We ran r²SCAN+rVV10 on Cmc21 SrBi2Ta2O9(110) on Pnma Sr2Sn(101) and found that its W_sep is 2.55 J/m2, its shortest interfacial contact distance is 2.21 Å and its interface dipole potential step ΔV is 0.36 eV.
When BaCs2F6Sr in Fm-3m is calculated with DD-RSH-CAM, the calculated bandgap is 11.64 eV.
We ran r²SCAN shifted to the HSE06 gap on CrNa3O8Tl3 in R-3m and found that its calculated optical absorption onset relative to E_g is 0.32 eV, its direct-transition absorption onset at α = 10 × 10⁴ cm⁻¹ is 2.95 eV, its direct optical absorption coefficient α at λ = 589 nm is 3.2 per μm and its photovoltaic efficiency limit of a 0.5 μm film from direct optical transitions is 16.7 %.
When a Se-on-Te antisite in ordered BeTe0.5Se0.5 in I-42d (optimal growth conditions for forming the defect) is calculated with r²SCAN with HSE06 band edges, the energy of defect formation with the Fermi level at the gap centre is 0.05 eV.
We ran EAM (force field) on TiTaWMo in Cmm2 and found that its incompressibility is 201 GPa.
We ran r2SCAN on Ag3F4 in P6_3/m and found that its Ag 4d projected DOS at the Fermi level (states/eV per Ag atom) is 0.49 and its F 2p projected DOS at the Fermi level (states/eV per F atom) is 0.17.
We ran r2SCAN on Ca3In3RhSn2 in P-62m and found that its N(E_F) including spin-orbit coupling is 0.63 per eV per atom.
When VNi2Te6 in C2/m (at 1.5 GPa) is calculated with PBEsol+DMFT, the maximum PM-phase persistent d-shell moment is 1.982 μ_B and the max. instantaneous d moment is 2.524 μ_B.
When As4CaScY2 in P2/m is calculated with r2SCAN, the occupation n_4d per Y atom is 1.9, the occupation n_3d per Sc atom is 1.7, the occupation n_4s per As atom is 1.6, the centre of gravity of the occupied As 4s states with respect to the Fermi energy is -9.67 eV, the occupation n_4p per As atom is 4.1 and the centre of gravity of the occupied As 4p states with respect to the Fermi energy is -1.53 eV.
When AlO5TiY in Pbam is calculated with r2SCAN, the hole effective mass along b is 5.0 m₀, the m*_h,∥c is 7.5 m₀ and the m*_h,a is 29 m₀.
When As at the P position in CoSb2-type rhodium diphosphide (Wyckoff site 4e at 0.34, 0.62, 0.13, growth conditions giving the lowest defect formation energy) is calculated with r²SCAN with HSE06 band edges, the energy of defect formation with the Fermi level at the gap centre is 0.07 eV.
We ran HSE06 on pyrochlore indium digermanate and found that its calculated minimum direct band gap is 3.17 eV, its density is 7.05 g cm⁻³ and its E_compound − E_competing phases is 30 meV per atom. In the lab, In2Ge2O7 (C2/m) shows a band gap of 4.43 eV.